Calculated properties

Ba2ErTaO6 (Fm-3m) / LDA+U / cell volume 576.5 Å³ / number of formula units Z 4
scandium indium nitride Sc2InN3 (Immm) / GGA-PBEsol / cell volume (12 atoms) 140.0 Å³